Calculated properties

Within r²SCAN, Zr2GeO6 in Pbcn is found to have a m*_e along the lightest axis of 0.97 mₑ, an electron effective mass in the heaviest direction of 2.40 mₑ, a splitting between the lowest and next conduction bands at the conduction band minimum of 0.14 eV, a minimum interband spacing to the next-higher band over near-edge electron states of 0.00 eV, an abs(E_c↑ − E_c↓) of 0.00 eV and a hole effective mass in the lightest direction of 0.93 mₑ.

Be4ZrN4 in P4/nbm was studied in r²SCAN, where its m*_e along the lightest axis equals 0.44 mₑ, its electron effective mass in the heaviest direction equals 6.38 mₑ, its splitting between the lowest and next conduction bands at the conduction band minimum equals 0.46 eV, its minimum interband spacing to the next-higher band over near-edge electron states equals 0.21 eV, its abs(E_c↑ − E_c↓) equals 0.00 eV and its hole effective mass in the lightest direction equals 0.18 mₑ.